1. orthorhombic MgN₄SiSr₃ (space group Pnna, orthorhombic): DFT-r2SCAN unit cell volume 570.6 Å³, number of atoms in the cell 36, volume per atom 15.85 Å³
2. monoclinic tin niobate (space group C2/c, monoclinic): DFT-PBE cell volume (36 atoms) 484.2 Å³